compound; space group; theory; result
VSi3C4; Cm, monoclinic; r2SCAN; "volume of the conventional unit cell 171.8 Å³; number of formula units Z 2"
HgTlSi5As3; P3m1, trigonal; r2SCAN+rVV10; "volume of the unit cell 1005 Å³; number of formula units Z 4"
GeH3Br; Cmc21, orthorhombic; HSE06+D3; "unit cell volume 373.5 Å³; number of atoms in the cell 20; volume per atom 18.67 Å³"
SiO2; Cc, monoclinic; non-SCC DFTB (tight binding); conventional cell volume (Z = 8) 343.1 Å³